RhAg$_{2}$F$_{8}$(001) (C2/m, no. 12), 8.7 Å film by HSE06 hybrid DFT => magnetization M 0.3 μB/atom
Sc$_{2}$ZrCo (P4/mmm, no. 123) by r2SCAN meta-GGA => ε$_{2}$ at 3 eV excluding the intraband (Drude) term 14, ε$_{2}$ at 5 eV excluding the intraband (Drude) term 7.0
Ba2CPNI2 (Cm) by PET-OMat-S (machine-learned potential) => Hill shear modulus 6.05 GPa, Young's modulus (Voigt–Reuss–Hill average) 16.58 GPa, maximum phonon frequency at Γ (simulation cell) 1848 cm⁻¹, Hill-averaged Poisson ratio 0.370, polycrystalline longitudinal sound velocity 2.736 km/s, polycrystalline transverse sound velocity 1.241 km/s
ZrTaCo$_{2}$Ir$_{2}$Zn$_{2}$ (P$\bar{4}$m2, no. 115) by r2SCAN meta-GGA => ⟨V$_{Bader}$⟩(Zr) 12.2 Å³, ⟨V$_{Bader}$⟩(Ta) 12.7 Å³, ⟨V$_{Bader}$⟩(Co) 13.0 Å³, ⟨V$_{Bader}$⟩(Ir) 21.1 Å³, ⟨V$_{Bader}$⟩(Zn) 11.5 Å³
CuGa$_{3}$As$_{2}$Te$_{2}$ (P$\bar{4}$m2, no. 115), at 300 K by r²SCAN+rVV10 => grain-interior phonon thermal conductivity parallel to a at 100 nm grain size 7.8 W/m-K, κ$_{L}$ ∥ b (within one 100 nm grain) 7.8 W/m-K, c-axis κ$_{ph}$ within one 100 nm crystallite 3.9 W/m-K
Cs2NpPuSe4 (P2/m) by r²SCAN+rVV10 shifted to the HSE06 gap => refractive index at 589 nm nearly normal to the bc plane 2.24, principal index of refraction at λ = 589 nm with vibration direction 3° from c 2.35, index of refraction along b at a wavelength of 589 nm 2.71
cubic BaPbO$_{3}$ (Pm$\bar{3}$m, no. 221) by r2SCAN meta-GGA => EFG V$_{zz}$ (Ba) 0.00 ×10²¹ V/m², EFG V$_{zz}$ (Pb) 0.00 ×10²¹ V/m², EFG V$_{zz}$ (O) 13.0 ×10²¹ V/m², EFG asymmetry parameter η at the O site 0.00, magnitude of C$_{Q}$(O) 8.06 MHz, position of the highest-frequency peak in the oxygen NQR spectrum 2.42 MHz
InTi4Te8 (R-3m) by r²SCAN+rVV10 => plasma frequency ω$_{p}$ 1.68 eV, v$_{F}$,rms 2.73 ×10⁵ m/s, ρ$_{0λ}$ product 50.7 ×10⁻¹⁶ Ω m², lowest plasma frequency ω$_{p}$ 0.68 eV, maximum Drude plasma frequency 2.00 eV, ρ$_{0λ}$ along the best axis 36.1 ×10⁻¹⁶ Ω m²
Y$_{8}$CAs$_{3}$Te$_{3}$ (R$\bar{3}$m, no. 166) by r²SCAN+rVV10 => maximum ρλ over the transport axes 46.1 ×10⁻¹⁶ Ω m²
Mn3Co4Al (I4/mmm) by r2SCAN meta-GGA => bulk elastic modulus 202 GPa
CrFe2Ni6 (Fmmm) by r2SCAN meta-GGA => Ni–Ni nearest-neighbor distance 2.45 Å, Fe–Ni nearest-neighbor distance 2.49 Å, Cr–Fe nearest-neighbor distance 2.50 Å
Zr$_{2}$TaMo$_{3}$ (R$\bar{3}$m, no. 166) by r2SCAN meta-GGA => ε$_{2}$ at 0.5 eV excluding the intraband (Drude) term 72, ε$_{2}$ at 0.75 eV excluding the intraband (Drude) term 45, ε$_{2}$ at 1 eV excluding the intraband (Drude) term 39, ε$_{2}$ at 1.25 eV excluding the intraband (Drude) term 39, ε$_{2}$ at 1.5 eV excluding the intraband (Drude) term 42, ε$_{2}$ at 2 eV excluding the intraband (Drude) term 38
C$_{5}$H$_{5}$CuIN$_{3}$O (C2/c, no. 15) by r²SCAN+rVV10 => B/G ratio 3.23, longitudinal wave speed c$_{L}$ 3.02 km/s, transverse sound velocity 1.41 km/s, v$_{m}$ 1.59 km/s, θ$_{D}$ 206 K, minimum lattice contribution to the thermal conductivity 0.62 W/m-K
Hf$_{3}$Ge$_{2}$ in contact with β-Ga$_{2}$O$_{3}$(001) by r²SCAN with HSE06 band edges (remark: this method failed its lab check) => electron injection barrier 0.11 eV, hole injection barrier 4.08 eV
MgCl$_{2}$/SnS vdW heterojunction by HSE06 with r²SCAN's spin-orbit shift => theoretical E$_{g}$(SnS) 2.13 eV, theoretical E$_{g}$(MgCl$_{2}$) 7.44 eV
SrAg(SO$_{4}$)$_{2}$ (P$\bar{1}$, no. 2) by r2SCAN meta-GGA => volume per atom 13 Å³/atom